When tetragonal AgPd₃Sc₄ (P4/mmm, tetragonal) is calculated with DFT (r2SCAN), the reflectance (450 nm) is 22 %, the reflectance (550 nm) is 39 %, the reflectance (633 nm) is 56 % and the reflectance (650 nm) is 60 %.